Calculated properties

We ran HSE on Rh3Ga2Al (P4/mmm) and found that its cell volume V is 80.05 Å³ and its number of formula units Z is 1.

We ran GGA-PBEsol on Ta3TiW2C3 (P3m1) and found that its cell volume V (9 atoms) is 117.0 Å³.

We ran HSE on CdGaPSe (R3m) and found that its cell volume V (hexagonal axes) is 289.7 Å³ and its number of atoms in the cell is 12.

We ran PBE+D4 on MgI2 (magnesium diiodide) (R-3m) and found that its cell volume V (hexagonal axes, 9 atoms) is 303.9 Å³ and its volume per atom is 33.77 Å³.

When Mn2FeSb2 (Pnma) is calculated with r²SCAN, the cell volume V is 363.0 Å³ and the number of formula units Z is 4.

We ran GGA-PBEsol on BaCaAs12 (Pm) and found that its cell volume V (14 atoms) is 327.1 Å³.

We ran r²SCAN on Zr3S (Cmcm) and found that its cell volume V is 313.0 Å³, its number of formula units Z is 4 and its volume per atom is 19.56 Å³.

When cubic barium zirconium oxide is calculated with GGA-PBEsol, the cell volume V is 73.53 Å³, the number of atoms in the cell is 5 and the volume per atom is 14.71 Å³.

When W6Mo3Cr3C2N10 (Cm) is calculated with PET-OMat-S (machine-learned potential), the cell volume V is 467.9 Å³ and the number of formula units Z is 2.

When Mn2Co2PdPt5Ni6 (Fmm2) is calculated with PET-OMat-S (machine-learned potential), the cell volume V is 836.9 Å³ and the number of formula units Z is 4.

We ran r²SCAN on Ra2LaSbO6 (Fm-3m) and found that its cell volume V (Z = 4) is 667.2 Å³ and its volume per atom is 16.68 Å³.

We ran EAM (force field) on Ta2WCu (Fm-3m) and found that its cell volume V (16 atoms) is 258.5 Å³.

When Sr2MgCl6 (C2/m) is calculated with r²SCAN, the cell volume V is 457.1 Å³ and the number of formula units Z is 2.

We ran rev-vdW-DF2 on HfTe2 (hafnium(IV) telluride) (P6_3/mmc) and found that its cell volume V is 182.0 Å³ and its number of formula units Z is 2.

When ScInN2 (R3m) is calculated with r²SCAN, the cell volume V (hexagonal axes) is 180.8 Å³, the number of formula units Z is 3 and the volume per atom is 15.07 Å³.

We ran GGA-PBEsol on K2TiN2 (P-3m1) and found that its cell volume V (5 atoms) is 89.70 Å³ and its volume per atom is 17.94 Å³.